Compound; Space group; Functional; Result
cubic K₂MnVF₆; Fm3̄m, cubic; r2SCAN + SOC; orbital moment of V for a-axis magnetisation -0.026 μB
orthorhombic La₂CoPt; Amm2, orthorhombic; r2SCAN + SOC; "orbital contribution to the Co magnetic moment with spins oriented along the c axis 0.073 μB; orbital moment of Co for a-axis magnetisation 0.072 μB"
tetragonal Ti₃MnCo₂; P4/mmm, tetragonal; r2SCAN + SOC; orbital contribution to the Co magnetic moment with spins oriented along the c axis 0.037 μB
tetragonal Mn₂CrF₆; P4₂/mnm, tetragonal; r2SCAN + SOC; orbital contribution to the Cr magnetic moment with spins oriented along the c axis -0.026 μB